{"compound": "orthorhombic Mg2FeB6", "space_group": "Pbam, No. 55", "method": "DFT (r2SCAN)", "largest sphere-integrated spin magnetisation [μB]": 0.73}
{"compound": "trigonal Na3RuO5", "space_group": "P3_121, No. 152", "method": "DFT (r2SCAN)", "largest sphere-integrated spin magnetisation [μB]": 0.43}